## non-crystalline indium tin oxide (In0.63Sn0.37O1.685)
r2SCAN with HSE06's shift results
remark: a learned potential made the glass
n(633 nm): 2.124

## non-crystalline tin zinc indium oxide (Sn0.48Zn0.34In0.18O1.57)
r2SCAN with HSE06's shift results
remark: a learned potential made the glass
n(633 nm): 2.078

## amorphous C43Si39N18 at 2.708 g/cm³
r2SCAN with HSE06's shift results
remark: a learned potential made the glass; this method failed a lab check: refractive index
n(633 nm): 2.683

## amorphous Ga74In16Zn10 oxide
r2SCAN with HSE06's shift results
remark: a learned potential made the glass
n(633 nm): 1.957

## non-crystalline Si0.456C0.253N0.291:H (21 at.% H, 2.176 g/cc)
r2SCAN with HSE06's shift results
remark: a learned potential made the glass; this method failed a lab check: refractive index
n(633 nm): 2.104

## non-crystalline indium tin gallium oxide (In0.58Sn0.33Ga0.09O1.665)
r2SCAN with HSE06's shift results
remark: a learned potential made the glass
n(633 nm): 2.098

## non-crystalline indium tin oxide (In0.73Sn0.27O1.635)
r2SCAN with HSE06's shift results
remark: a learned potential made the glass
n(633 nm): 2.132

## non-crystalline GaZrInZnOx (Ga:Zr:In:Zn = 35:25:23:17)
r2SCAN with HSE06's shift results
remark: a learned potential made the glass
n(633 nm): 2.026

## non-crystalline Si0.863C0.137:H (5 at.% H, 2.336 g/cc)
r2SCAN with HSE06's shift results
remark: a learned potential made the glass; this method failed a lab check: refractive index
n(633 nm): 4.073